Computed values

layered CoLiO₂ | PBEsol | volume of the unit cell (hexagonal axes, Z = 3): 94.69 Å³ | volume per atom: 7.891 Å³
Ti₂PbBaO₆ [Pmm2] | MACE-MPA-0 (machine-learned potential) (remark: doubtful: it relaxed to a cell whose proportions differ from the given one's by over 8%) | volume of the unit cell: 139.4 Å³ | number of formula units Z: 1